PBEsol run on Ru2Ge3 (I4/mmm, #139) finished: lowest Γ-point phonon frequency excluding acoustic modes (imaginary reported as negative) = 101.6 1/cm
r2SCAN run on ordered Hf0.5Zr0.5Ge0.5Si0.5 (P4/mmm, #123) finished: lowest Γ-point phonon frequency excluding acoustic modes (imaginary reported as negative) = 92.08 1/cm, ρ_ab (phonon-limited, 300 K) = 33.03 μΩ cm, phonon-limited resistivity along the c axis at 300 K = 33.38 μΩ cm, dimensionless electron–phonon coupling λ_el-ph = 0.204, electronic mean free path ℓ at 300 K = 13.29 nm